C12H16B2CaO6 [No. 2]; DFT-HSE06; calculated least direct gap: 5.19 eV; calculated band gap with spin-orbit coupling: 5.16 eV